We ran r²SCAN+rVV10 on Sn$_4$CaTe$_5$ in I4/m, No. 87 and found that its unit-cell volume is 639.2 Å³ and its number of atoms in the cell is 20.